{"compound": "Sc4Sr3O9", "space_group": "R3", "method": "PBEsol", "unit-cell volume (hexagonal axes, Z = 3) [Å³]": 647.0}
{"compound": "rocksalt SrSe", "method": "BEEF-vdW", "unit cell volume (Z = 4) [Å³]": 255.1}